We ran DFT (PBEsol) on Zn$_{2}$As$_{2}$O$_{7}$ in No. 12 and found that its unit cell volume is 260.4 Å³ and its number of atoms in the cell is 22.
We ran DFT (PBEsol) on LaAlTe2 in Pm and found that its unit cell volume is 112.6 Å³ and its number of atoms in the cell is 4.
When MgDyLaSrS$_{5}$ in No. 36 is calculated with DFT (PBE), the conventional cell volume (Z = 4) is 853.2 Å³ and the volume per atom is 23.70 Å³.
We ran DFT (PBE) on Ni$_{2}$CoPtGe$_{2}$Si$_{2}$ in No. 6 and found that its conventional cell volume is 109.4 Å³, its number of formula units Z is 1 and its volume per atom is 13.68 Å³.
When TiSnPb$_{2}$O$_{6}$ in No. 44 is calculated with LAK, the volume of the unit cell is 268.0 Å³ and the number of atoms in the cell is 20.
We ran r2SCAN meta-GGA on Au3Cu in Pm-3m and found that its unit cell volume (Z = 1) is 64.65 Å³ and its volume per atom is 16.16 Å³.
When SiGeS$_{4}$ in No. 17 is calculated with DFT (PBEsol), the cell volume is 270.1 Å³ and the number of formula units Z is 2.
We ran PBE+U on V$_{2}$Cd$_{2}$BaO$_{8}$ in No. 148 and found that its cell volume (hexagonal axes, 39 atoms) is 573.7 Å³ and its volume per atom is 14.71 Å³.